DFT results

Crystal, Space group, System, Functional, Result
"ZnSe (111)A (F4̄3m)/AgScSe₂ (101̄0) (P3̄m1) heterojunction, fit 2", -, -, r2SCAN+rVV10 with HSE06 band edges, ΔEv (film relative to the substrate) -0.822 eV; ΔEc (film relative to the substrate) 0.169 eV
ScCoC, P42/mmc, spins alternating (110) planes, WC, density of states within about 0.4 eV of the Fermi energy 0.647 states/eV per atom